Within PBEsol, Ga substituting for Cd (Ga_{Cd}) (site 2 of 3) in Cd5HgO6 in No. 12 (substitution level 1/15) is found to have a substitution energy of -1.68 eV.
Within MS1, Pb substituting for Ag in Pd5AgSi in P4/mmm (1 in 4) (remark: doubtful: it includes the strain energy of another functional's geometry) is found to have a substitution energy of -1.14 eV.